r²SCAN+rVV10 predicts that Rb2NaPuBr6 [P2_1/c, #14] has an elastic constant C$_{11}$ of 20.5 GPa, an elastic constant C$_{12}$ of 16.5 GPa, an elastic constant C$_{13}$ of 13.7 GPa, an elastic constant C$_{22}$ of 30.5 GPa, an elastic constant C$_{23}$ of 12.0 GPa and an elastic constant C$_{33}$ of 34.4 GPa. r2SCAN gives Sc$_{4}$PSe$_{3}$ [#65] an elastic constant C$_{11}$ of 157 GPa, an elastic constant C$_{12}$ of 33.7 GPa, an elastic constant C$_{13}$ of 76.2 GPa, an elastic constant C$_{22}$ of 194 GPa, an elastic constant C$_{23}$ of 34.3 GPa and an elastic constant C$_{33}$ of 159 GPa. r2SCAN gives ZrCuSiAs-type LaZnAsO an elastic constant C$_{11}$ of 172 GPa, an elastic constant C$_{12}$ of 37.0 GPa, an elastic constant C$_{13}$ of 44.2 GPa, an elastic constant C$_{33}$ of 99.8 GPa, an elastic constant C$_{44}$ of 33.1 GPa and an elastic constant C$_{66}$ of 45.4 GPa. r2SCAN predicts that Cs$_{2}$PbF$_{6}$ [#164] has an elastic constant C$_{11}$ of 42.4 GPa, an elastic constant C$_{12}$ of 18.6 GPa, an elastic constant C$_{13}$ of 16.7 GPa, an elastic constant C$_{33}$ of 32.0 GPa, an elastic constant C$_{44}$ of 13.6 GPa and an elastic constant C$_{14}$ of -2.3 GPa. r²SCAN+rVV10 gives C$_{20}$H$_{16}$Cl$_{2}$N$_{2}$O$_{4}$Zn$_{2}$ [#2] an elastic constant C$_{45}$ of 3.6 GPa, an elastic constant C$_{46}$ of -2.8 GPa and an elastic constant C$_{56}$ of -1.9 GPa. r2SCAN gives WPd$_{6}$Au [#123] an elastic constant C$_{11}$ of 281 GPa, an elastic constant C$_{12}$ of 164 GPa, an elastic constant C$_{13}$ of 160 GPa, an elastic constant C$_{33}$ of 268 GPa, an elastic constant C$_{44}$ of 91.8 GPa and an elastic constant C$_{66}$ of 104 GPa. r2SCAN predicts that Y$_{3}$CoRh [#11] has an elastic constant C$_{44}$ of 26.6 GPa, an elastic constant C$_{55}$ of 21.8 GPa, an elastic constant C$_{66}$ of 30.3 GPa, an elastic constant C$_{15}$ of -2.8 GPa, an elastic constant C$_{25}$ of 1.7 GPa and an elastic constant C$_{35}$ of -3.7 GPa. r2SCAN gives ZnMnTiS4 [Imma] an elastic constant C$_{44}$ of 42.7 GPa, an elastic constant C$_{55}$ of 43.3 GPa and an elastic constant C$_{66}$ of 18.9 GPa. r2SCAN predicts that erbium tantalate [#15] has an elastic constant C$_{11}$ of 305 GPa, an elastic constant C$_{12}$ of 92.1 GPa, an elastic constant C$_{13}$ of 163 GPa, an elastic constant C$_{22}$ of 261 GPa, an elastic constant C$_{23}$ of 99.6 GPa and an elastic constant C$_{33}$ of 308 GPa. r2SCAN predicts that LaNi$_{4}$Pt [#65] has an elastic constant C$_{44}$ of 59.3 GPa, an elastic constant C$_{55}$ of 77.0 GPa and an elastic constant C$_{66}$ of 65.5 GPa. r2SCAN predicts that NbPd$_{4}$In [#12] has an elastic constant C$_{44}$ of 78.6 GPa, an elastic constant C$_{55}$ of 55.6 GPa, an elastic constant C$_{66}$ of 53.9 GPa, an elastic constant C$_{15}$ of -15.8 GPa, an elastic constant C$_{25}$ of -17.3 GPa and an elastic constant C$_{35}$ of 24.9 GPa. r²SCAN+rVV10 predicts that Tb$_{3}$NTe$_{3}$ [#14] has an elastic constant C$_{46}$ of -7.1 GPa. r2SCAN gives BaFeN2 [Cmce] an elastic constant C$_{11}$ of 180 GPa, an elastic constant C$_{12}$ of 45.6 GPa, an elastic constant C$_{13}$ of 44.0 GPa, an elastic constant C$_{22}$ of 129 GPa, an elastic constant C$_{23}$ of 67.8 GPa and an elastic constant C$_{33}$ of 177 GPa. r2SCAN gives Lu$_{11}$Y$_{5}$O$_{24}$ [#5] an elastic constant C$_{11}$ of 261 GPa, an elastic constant C$_{12}$ of 119 GPa, an elastic constant C$_{13}$ of 98.7 GPa, an elastic constant C$_{22}$ of 241 GPa, an elastic constant C$_{23}$ of 120 GPa and an elastic constant C$_{33}$ of 262 GPa. r²SCAN+rVV10 predicts that CuGaGeTe$_{4}$ [#82] has an elastic constant C$_{16}$ of 0.2 GPa. r²SCAN+rVV10 predicts that Rb$_{2}$SbCl$_{3}$F$_{2}$ [#2] has an elastic constant C$_{24}$ of 0.8 GPa, an elastic constant C$_{25}$ of -1.8 GPa, an elastic constant C$_{26}$ of -0.5 GPa, an elastic constant C$_{34}$ of -0.8 GPa, an elastic constant C$_{35}$ of 0.3 GPa and an elastic constant C$_{36}$ of -0.6 GPa. r²SCAN+U+rVV10 gives NiRe2O8·4H2O [P-1] an elastic constant C$_{45}$ of -3.1 GPa, an elastic constant C$_{46}$ of -2.9 GPa and an elastic constant C$_{56}$ of -1.4 GPa. r²SCAN+rVV10 gives AuSnSb$_{2}$ [#65] an elastic constant C$_{11}$ of 142 GPa, an elastic constant C$_{12}$ of 31.0 GPa, an elastic constant C$_{13}$ of 26.8 GPa, an elastic constant C$_{22}$ of 105 GPa, an elastic constant C$_{23}$ of 81.6 GPa and an elastic constant C$_{33}$ of 119 GPa. r2SCAN gives MnRu$_{6}$Ga$_{5}$ [#65] an elastic constant C$_{44}$ of 135 GPa, an elastic constant C$_{55}$ of 134 GPa and an elastic constant C$_{66}$ of 80.9 GPa. r2SCAN gives ScCuIn5 [P4/mmm] an elastic constant C$_{11}$ of 99.4 GPa, an elastic constant C$_{12}$ of 36.9 GPa, an elastic constant C$_{13}$ of 58.4 GPa, an elastic constant C$_{33}$ of 89.6 GPa, an elastic constant C$_{44}$ of 12.4 GPa and an elastic constant C$_{66}$ of 26.0 GPa. r²SCAN+rVV10 gives C$_{15}$H$_{19}$NO [#2] an elastic constant C$_{24}$ of 2.3 GPa, an elastic constant C$_{25}$ of 1.9 GPa, an elastic constant C$_{26}$ of 1.6 GPa, an elastic constant C$_{34}$ of -1.6 GPa, an elastic constant C$_{35}$ of 2.1 GPa and an elastic constant C$_{36}$ of -0.8 GPa. r²SCAN+rVV10 gives La4Bi3 [I-43d] an elastic constant C$_{11}$ of 109 GPa, an elastic constant C$_{12}$ of 25.8 GPa and an elastic constant C$_{44}$ of 22.8 GPa. r2SCAN gives Ho$_{2}$Au$_{2}$Sn [#136] an elastic constant C$_{11}$ of 137 GPa, an elastic constant C$_{12}$ of 82.5 GPa, an elastic constant C$_{13}$ of 65.8 GPa, an elastic constant C$_{33}$ of 116 GPa, an elastic constant C$_{44}$ of 49.4 GPa and an elastic constant C$_{66}$ of 45.8 GPa. r2SCAN gives V$_{2}$RuPt [#12] an elastic constant C$_{11}$ of 389 GPa, an elastic constant C$_{12}$ of 147 GPa, an elastic constant C$_{13}$ of 188 GPa, an elastic constant C$_{22}$ of 421 GPa, an elastic constant C$_{23}$ of 143 GPa and an elastic constant C$_{33}$ of 393 GPa. r2SCAN predicts that NbC [P63/mmc] has an elastic constant C$_{11}$ of 572 GPa, an elastic constant C$_{12}$ of 168 GPa, an elastic constant C$_{13}$ of 193 GPa, an elastic constant C$_{33}$ of 547 GPa and an elastic constant C$_{44}$ of 150 GPa. r²SCAN+U predicts that ZnCo$_{2}$SbO$_{6}$ [#1] has an elastic constant C$_{45}$ of -1.6 GPa, an elastic constant C$_{46}$ of 3.2 GPa and an elastic constant C$_{56}$ of -16.6 GPa. r2SCAN predicts that CaY$_{2}$Pt$_{3}$ [#123] has an elastic constant C$_{11}$ of 153 GPa, an elastic constant C$_{12}$ of 70.3 GPa, an elastic constant C$_{13}$ of 66.8 GPa, an elastic constant C$_{33}$ of 143 GPa, an elastic constant C$_{44}$ of 36.4 GPa and an elastic constant C$_{66}$ of 40.3 GPa. r2SCAN predicts that LaZrO2N [Pnma] has an elastic constant C$_{11}$ of 251 GPa, an elastic constant C$_{12}$ of 144 GPa, an elastic constant C$_{13}$ of 124 GPa, an elastic constant C$_{22}$ of 322 GPa, an elastic constant C$_{23}$ of 132 GPa and an elastic constant C$_{33}$ of 275 GPa. r²SCAN+rVV10 predicts that C$_{8}$H$_{10}$CoN$_{4}$O$_{6}$S$_{2}$ [#2] has an elastic constant C$_{45}$ of -2.8 GPa, an elastic constant C$_{46}$ of 3.0 GPa and an elastic constant C$_{56}$ of 2.4 GPa. r²SCAN+rVV10 gives C$_{12}$H$_{14}$Cl$_{2}$N$_{2}$OS [#2] an elastic constant C$_{44}$ of 7.4 GPa, an elastic constant C$_{55}$ of 5.8 GPa, an elastic constant C$_{66}$ of 9.6 GPa, an elastic constant C$_{14}$ of 2.4 GPa, an elastic constant C$_{15}$ of 1.2 GPa and an elastic constant C$_{16}$ of 4.6 GPa. r²SCAN+U gives MnScO$_{3}$ [#14] an elastic constant C$_{11}$ of 257 GPa, an elastic constant C$_{12}$ of 119 GPa, an elastic constant C$_{13}$ of 73.6 GPa, an elastic constant C$_{22}$ of 366 GPa, an elastic constant C$_{23}$ of 110 GPa and an elastic constant C$_{33}$ of 159 GPa. r2SCAN predicts that Sc$_{4}$Pt$_{2}$ZnGa [#166] has an elastic constant C$_{11}$ of 191 GPa, an elastic constant C$_{12}$ of 85.1 GPa, an elastic constant C$_{13}$ of 75.9 GPa, an elastic constant C$_{33}$ of 193 GPa, an elastic constant C$_{44}$ of 43.6 GPa and an elastic constant C$_{14}$ of -13.3 GPa.